{"formula": "rock salt CsH", "xc": "r2SCAN+rVV10", "energy above hull [meV/atom]": 6, "cohesive energy [eV/atom]": 1.85, "density [g/cm³]": 3.58, "measured": "cohesive energy 82 kcal/mol, or 1.78 eV per atom, density 3410 kg/m³ (298 K)"}
{"formula": "Gd₃Al₄CmO₁₂", "sg": "Pm", "xc": "r²SCAN", "energy above hull [meV/atom]": 2, "cohesive energy [eV/atom]": 6.77, "density [g/cm³]": 8.11, "net moment [μB per formula unit]": 0.00, "formation energy with spin-orbit coupling [eV/atom]": -3.547}
{"formula": "Cs1 K2 S4 Sb1", "sg": "I-42m", "xc": "r2SCAN+rVV10", "energy above hull [meV/atom]": 55, "cohesive energy [eV/atom]": 3.26, "density [g/cm³]": 2.79, "formation energy with spin-orbit coupling [eV/atom]": -1.040}
{"formula": "CsIO4", "sg": "Pnma", "xc": "r²SCAN", "energy above hull [meV/atom]": 108, "cohesive energy [eV/atom]": 2.96, "density [g/cm³]": 4.22, "formation energy with spin-orbit coupling [eV/atom]": -0.734, "measured": "density 4.26 g/cm³"}